Computed values

Q: What does r2SCAN give for monoclinic Ag3TeS3 (P21/m)?
A: The mean Bader charge on silver atoms is 0.48 e, the mean Bader charge on tellurium atoms is 0.57 e and the mean Bader charge on sulfur atoms is -0.67 e.

Q: What does r2SCAN give for Ba2IrPd3Sn4 (P-4m2) (remark: metallic, and in good metals electrons carry most of the heat)?
A: The ratio of bulk modulus to shear modulus is 4.08, the longitudinal sound velocity is 3.46 km s⁻¹, the sound velocity v_T (shear mode) is 1.49 km s⁻¹, the Debye sound velocity v_D is 1.68 km s⁻¹, the θ_D is 173 K and the lower limit of lattice thermal conductivity is 0.43 W m⁻¹ K⁻¹.

Task: estimate the r2SCAN+rVV10 result for monoclinic AuGe2Se2 (C2/m).
Answer: volume per atom 22.8 Å^3/atom

Q: What does r2SCAN give for SnMo6S8 Chevrel phase?
A: The Fermi-level density of states g(E_F) in the presence of SOC is 0.69 per eV per atom.

Task: estimate the r2SCAN+rVV10 result for monoclinic BaRhPdBi2 (P21/m).
Answer: n(Bi 6s) per atom summed over filled states 1.7, normalized first moment of the occupied Bi 6s projected density of states about E_F -11.16 eV, n(Bi 6p) per atom summed over filled states 3.6 and normalized first moment of the occupied Bi 6p projected density of states about E_F -3.00 eV

Q: What does r2SCAN+rVV10 give for triclinic TlIn3Al4Se8 (P-1)?
A: The net magnetic moment μ is 0.00 Bohr magnetons per atom.

Q: What does r2SCAN+rVV10 give for K6ReP4 (P63mc)?
A: The volume per atom is 30.9 Å^3/atom.

Q: What does r2SCAN+rVV10 give for monolayer BiOI on Hf(0001)?
A: The W_ad (unrelaxed) is 0.985 J m⁻², the interlayer distance is 2.521 Å, the work function Φ of the contact is 4.551 eV and the ΔE_vac on adding the sheet is -0.433 eV.

Q: What does r2SCAN give for trigonal Mo3MnAl2C2 (P3m1)?
A: The G is 116 GPa, the Young's modulus is 287 GPa, the Poisson's ratio is 0.23, the D_calc is 6.84 g/cm3, the inverse volume compressibility is 180 GPa and the elastic anisotropy (universal index) is 0.14.

Q: What does r2SCAN give for cubic Rb4KPu3O12 (Im-3m)?
A: The density of states effective mass for electrons is 1.3 mₑ, the effective DOS N_c (T = 300 K) is 3.6e+19 cm⁻³, the E(next same-spin CB) − E(lowest CB) is 0.42 eV, the exchange splitting between the conduction band minima of the two spin channels is 0.47 eV, the hole effective mass is 4.8 mₑ and the hole DOS effective mass is 3.9 mₑ.

Task: estimate the r2SCAN result for Y3AlO6 (R-3).
Answer: vibrational frequency with the highest IR intensity 348 cm-1, integrated molar absorption coefficient of the strongest IR band 1502 km/mol, combined IR intensity of all vibrational modes 8427 km/mol and max. polar LO freq. 678 cm-1

Q: What does r2SCAN+U give for the (001) face of monoclinic CuNiF4 (P21/c) (outermost layer F, subsurface F and CuNi, from the bulk band edges)?
A: The surface ionization potential (IP) is 7.17 eV.

Task: estimate the HSE06 with spin–orbit coupling result for holes in YZnF5 (C2/c).
Answer: absolute Seebeck coefficient S(T = 300 K) at doping level N = 1e+18 cm⁻³ 674 uV/K, absolute Seebeck coefficient S(T = 300 K) at doping level N = 1e+19 cm⁻³ 475 uV/K, absolute Seebeck coefficient S(T = 300 K) at doping level N = 1e+20 cm⁻³ 277 uV/K and absolute Seebeck coefficient S(T = 300 K) at doping level N = 1e+21 cm⁻³ 89 uV/K

Task: estimate the r2SCAN result for trigonal PdGeF6 (P-31c) (remark: without LO-TO splitting).
Answer: highest Γ-point phonon frequency 669 cm-1

Q: What does r2SCAN+D3(BJ) give for the (010) face of monoclinic Li3AlGa2O6 (Cm) (4.6 Å thick)?
A: The surface electron affinity χ is 3.55 eV.

Task: estimate the r2SCAN result for Mn24Fe5 (Fmm2).
Answer: manganese 3d density of states at the Fermi energy per eV per manganese atom 0.58 and iron 3d density of states at the Fermi energy per eV per iron atom 1.01

Q: What does r2SCAN+rVV10 give for orthorhombic NaMnUSe4 (Imma)?
A: The magnitude of the Mn quadrupole coupling constant is 17.8 MHz and the highest-frequency Mn NQR line is 4.78 MHz.

Task: estimate the r2SCAN result for NiCu8Zn3 (Pm).
Answer: (ρλ)_max (worst transport axis) 9.80 ×10⁻¹⁶ Ω m²

Q: What does r2SCAN give for Co2PtSi2 (P4/mbm)?
A: The ⟨V_Bader⟩(Co) is 10.7 Å3, the ⟨V_Bader⟩(Pt) is 17.0 Å3 and the ⟨V_Bader⟩(Si) is 9.9 Å3.

Q: What does r2SCAN give for Mn4NiCu4 (I4/mmm)?
A: The volume per atom is 12.7 Å^3/atom.

Q: What does r2SCAN give for a neutral B vacancy in Sr2CaBN3 (P4/mmm) (B-rich)?
A: The E_f (unrelaxed) is 7.42 eV and the total magnetic moment change ΔM is 1 μ_B.

Task: estimate the r2SCAN+rVV10 result for rhombohedral Bi2MnTe4 (R-3m).
Answer: energy above the hull (EAH) 12 meV per atom, atomisation energy per atom 2.99 eV per atom, D_calc 7.30 g/cm3 and spin-orbit-corrected formation energy per atom -0.285 eV per atom

Q: What does r2SCAN give for monoclinic La2Cu7Ga3 (P2/m)?
A: The unscreened Drude plasma frequency ħω_p is 4.60 eV, the smallest principal Drude plasma energy ħω_p is 4.16 eV, the lowest plasmon frequency is 13.53 eV, the localised surface plasmon Q factor (−ε_1/ε_2) for 633 nm light is 0.50, the absorptance averaged over the solar spectrum in the opaque limit is 36 % and the luminous transmittance T_lum for a 10 nm thin film is 32 %.

Q: What does PBEsol give for trigonal Ta4Al2CN (P-3m1)?
A: The bulk modulus B is 214 GPa.

Task: estimate the r2SCAN+rVV10 result for tetragonal ZnIn2SnN4 (I-4).
Answer: calculated E_g^dir 0.08 eV

Q: What does r2SCAN+rVV10 give for C2/m CoGe(100) on P42/mnm MoO2(101)?
A: The work of separation is 2.06 J m⁻² and the shortest distance across the interface is 1.84 Å.

Task: estimate the HSE06 result for Ba2InO3Cl (P4/nmm).
Answer: calculated energy gap 3.40 eV

Task: estimate the r2SCAN result for rhombohedral Ti3N (R-3c).
Answer: magnitude of the N quadrupole coupling constant 0.152 MHz and highest-frequency N NQR line 0.114 MHz

Q: What does r2SCAN give for tetragonal MgNb4Rh5 (P4/mmm)?
A: The unscreened Drude plasma frequency ħω_p is 6.21 eV, the smallest principal Drude plasma energy ħω_p is 5.47 eV, the lowest plasmon frequency is 9.89 eV, the localised surface plasmon Q factor (−ε_1/ε_2) for 633 nm light is 0.05, the absorptance averaged over the solar spectrum in the opaque limit is 34 % and the luminous transmittance T_lum for a 10 nm thin film is 15 %.

Q: What does r2SCAN+U give for rhombohedral NiTe6O13 (R-3) (300 K)?
A: The frequency at which the normalised accumulated lattice thermal conductivity for 100 nm crystallites reaches 50% is 35 cm-1 and the frequency at which the normalised accumulated lattice thermal conductivity for 100 nm crystallites reaches 90% is 195 cm-1.

Task: estimate the r2SCAN+rVV10 with HSE06 band edges result for a N-for-O substitution (N(O)) in monoclinic Sn3O4 (P21/c) (4e Wyckoff site, (x, y, z) = (0.1, 0.2, 0.72)) (remark: further charges may be stable).
Answer: unpaired electron number in the q = 0 state 1 and unpaired electron number in the q = -1 state 0.00

Q: What does r2SCAN give for MnCo2Sn (Fm-3m) (+1.5% biaxial strain in the (001) plane) (remark: without LO-TO splitting)?
A: The highest Γ-point phonon frequency is 242 cm-1.